DFT results

Crystal & Symmetry & Theory & Result \\
\hline
WNaS3 & #2 & r2SCAN+rVV10 & unit cell volume (Z = 2) 225.2 Å³ \\
Ga4Cu2La3 & #12 & HSE06 & volume of the unit cell (Z = 2) 405.8 Å³ \\